Calculated properties

According to r²SCAN, RhPd$_{4}$ (R-3m, No. 166) has a net magnetization of 0.47 T and a spin polarisation at the Fermi level of -42 %. At the r²SCAN level, Hf$_{3}$CoRu$_{2}$ (P4/mmm, No. 123) shows a net magnetization of 0.13 T and a spin polarisation at the Fermi level of 54 %. At the r²SCAN level, Sr5Ca (Amm2) shows a net magnetization of 0.001 T. At the r2SCAN+U level, LiAgPuO$_{4}$ (Imma, No. 74) shows a net magnetization of 0.24 T.